Crystal & Space group & Case & Method & Remark & Result \\
\hline
Y₅Ni₂In & No. 140 & - & DFT (r2SCAN) & - & electrons outside the atoms per formula unit 0.05 \\
Sr5Mg4Ga4 & I4/m & - & DFT (r2SCAN) & - & site moments (Ga) 0.09 μB \\
BT4 (BaTi₄O₉) & No. 59 & C_O, site 2b at 0.25 0.75 0.16 & r2SCAN with HSE06 band edges & further charges may be stable & zero phonon line (hole capture at charge -2) 2.87 eV; relaxation energy (hole capture at charge -2) 0.81 eV; mean phonon energy (hole capture at charge -2) 74 meV; lower bound on the Huang Rhys factor (hole capture at charge -2) 10.9; classical barrier to nonradiative capture (hole capture at charge -2) 1.32 eV; emission peak if radiative (hole capture at charge -2) 2.06 eV \\
YPd₅Si₂ & No. 71 & - & DFT (r2SCAN) & - & mean Bader charge (Y) 1.82 e; mean Bader charge (Pd) -0.62 e; mean Bader charge (Si) 0.63 e \\
Fe₅NiPt₂ & No. 55 & - & DFT (r2SCAN) & - & states at Fermi level with spin-orbit coupling 0.73 per eV per atom; cohesive energy with spin-orbit coupling 4.93 eV/atom \\
Cs3LaI6 & P42/m & - & r2SCAN+rVV10 & - & vibrational free energy (50 K) 7 meV/atom; vibrational free energy (100 K) -6 meV/atom; vibrational free energy (200 K) -50 meV/atom; vibrational free energy (298 K) -106 meV/atom; vibrational free energy (600 K) -323 meV/atom; vibrational free energy (1000 K) -670 meV/atom \\
HgZn₃S₃Te & No. 160 & -0.8% uniaxial strain along [1-100] & r2SCANh+SOC & - & energy relative to the unstrained cell 0.517 meV/atom; uniaxial stress, positive in tension -0.727 GPa \\
FrSr₂IO₆ & No. 146 & - & DFT (r2SCAN) & - & nearest neighbours (I–O) 1.89 Å; nearest neighbours (Sr–O) 2.41 Å; nearest neighbours (Fr–O) 2.87 Å \\